Computed values

Compound, Symmetry, Functional, Energy above hull (E_hull) [meV atom⁻¹], E_coh [eV per atom], D(E_F) [per eV per atom], γ_bare [mJ/(mol K²)], Density ρ [g/cm3], E_form (SOC) [eV per atom]
CaPt3, R-3m, r²SCAN, 0.0, 5.61, 0.52, 4.92, 14.14, -0.798